At the G₀W₀@r2SCAN, with spin-orbit coupling where it matters, at 300 K level, orthorhombic BeGeN2 (Pna2_1) shows a m*_DOS (electrons, G0W0) of 0.34 m0.